Computed values

compound; space group; theory; remark; result
Fe-Ni-Zn compound FeNi3Zn; C2/m; DFT (r2SCAN); -; "hull distance 65 meV/atom; E_coh 4.13 eV/atom; DOS at EF 0.59 per eV per atom; unrenormalised electronic heat capacity coefficient 7.00 mJ/(mol K²); mass per unit volume 8.79 g/cm^3"
Ce3Cu4As4O2; I4/mmm; DFT (r2SCAN); -; "hull distance 13 meV/atom; E_coh 4.93 eV/atom; DOS at EF 0.65 per eV per atom; unrenormalised electronic heat capacity coefficient 19.8 mJ/(mol K²); mass per unit volume 7.48 g/cm^3"
Sc10As3Se3; P-62m; DFT (r2SCAN); -; "hull distance 105 meV/atom; E_coh 4.75 eV/atom; DOS at EF 0.47 per eV per atom; unrenormalised electronic heat capacity coefficient 17.8 mJ/(mol K²); mass per unit volume 4.90 g/cm^3"
Mg-Ru-Ir-Zn compound Mg2RuIrZn2; Pm; PBEsol+DMFT; -; γ 17.670 mJ/(mol K²)
iron aluminum silicide (Fe8Al2Si); C2/m; DFT (r2SCAN); -; "hull distance 41 meV/atom; E_coh 4.64 eV/atom; DOS at EF 0.58 per eV per atom; unrenormalised electronic heat capacity coefficient 15.2 mJ/(mol K²); mass per unit volume 6.66 g/cm^3"
magnesium manganese germanide (MgMnGe); P4/nmm; DFT (r2SCAN); -; "molar heat capacity at constant volume at 50 K 16.2 J/(mol K); molar heat capacity at constant volume at 100 K 44.4 J/(mol K); molar heat capacity at constant volume at 200 K 64.5 J/(mol K); molar heat capacity at constant volume at 298 K 69.9 J/(mol K); molar heat capacity at constant volume at 600 K 73.5 J/(mol K); molar heat capacity at constant volume at 1000 K 74.4 J/(mol K)"
cesium platinum uranium oxide (CsPtUO6); Imma; DFT (r2SCAN); -; "hull distance 46 meV/atom; E_coh 5.23 eV/atom; DOS at EF 0.37 per eV per atom; unrenormalised electronic heat capacity coefficient 7.74 mJ/(mol K²); mass per unit volume 7.28 g/cm^3; formation energy with SOC -2.074 eV/atom"
Ba3Te2Se; P-3m1; r²SCAN+rVV10; -; "lattice vibrational entropy at 50 K 55.8 J/(mol K); lattice vibrational entropy at 100 K 134.4 J/(mol K); lattice vibrational entropy at 200 K 230.4 J/(mol K); lattice vibrational entropy at 298 K 289.2 J/(mol K); lattice vibrational entropy at 600 K 392.4 J/(mol K); lattice vibrational entropy at 1000 K 469.2 J/(mol K)"
non-crystalline silicon calcium oxynitride (Ca/(Si+Ca) = 0.49, N/(N+O) = 0.39); -; r²SCAN+rVV10; a learned potential made the glass; "vibrational entropy at room temperature 1.96 k_B per atom; zero-point vibrational energy 86.3 meV/atom"
strontium platinum indium germanide (Sr2Pt3InGe4); P-4m2; DFT (r2SCAN); -; "hull distance 36 meV/atom; E_coh 4.60 eV/atom; DOS at EF 0.37 per eV per atom; unrenormalised electronic heat capacity coefficient 8.6 mJ/(mol K²); mass per unit volume 9.42 g/cm^3; formation energy with SOC -0.728 eV/atom"
lanthanum iron silicide (La3FeSi3); C2/m; DFT (r2SCAN); -; "hull distance 54 meV/atom; E_coh 4.99 eV/atom; DOS at EF 0.49 per eV per atom; unrenormalised electronic heat capacity coefficient 7.98 mJ/(mol K²); mass per unit volume 5.56 g/cm^3"
Ti-Fe-Rh-Ga compound TiFeRhGa; F-43m; DFT (r2SCAN); -; "lattice vibrational entropy at 50 K 4.0 J/(mol K); lattice vibrational entropy at 100 K 24.8 J/(mol K); lattice vibrational entropy at 200 K 71.6 J/(mol K); lattice vibrational entropy at 298 K 106.4 J/(mol K); lattice vibrational entropy at 600 K 172.8 J/(mol K); lattice vibrational entropy at 1000 K 223.2 J/(mol K)"